Simulation summary

## zinc germanium nitride in No. 156
PBEsol results
unit cell volume (4 atoms): 46.08 Å³

## CrCoSi6P6 in P21
PBE results
conventional cell volume: 458.4 Å³
number of atoms in the cell: 28

## wurtz-stannite Ag<sub>2</sub>CdGeS<sub>4</sub>
r2SCAN+rVV10 results
cell volume: 361.6 Å³
number of formula units Z: 2

## PbNb2CCl2 in P-3m1
PBEsol results
unit cell volume: 234.0 Å³
number of formula units Z: 2

## KBa3 in Fm-3m
PBEsol results
conventional cell volume: 982.2 Å³
number of formula units Z: 4

## DyNiAl<sub>2</sub> in No. 63
r2SCAN+rVV10 results
unit cell volume (Z = 4): 278.6 Å³
volume per atom: 17.41 Å³

## cubic rubidium sulfide
RPBE results
unit-cell volume (12 atoms): 514.2 Å³

## AgCuAu<sub>2</sub> in No. 25
PBEsol results
cell volume V: 62.49 Å³
number of formula units Z: 1